Crystal  Symmetry  Method  Specific heat capacity at 300 K [kJ/(kg K)]
chalcopyrite copper thiogallate  I-42d  r²SCAN  0.459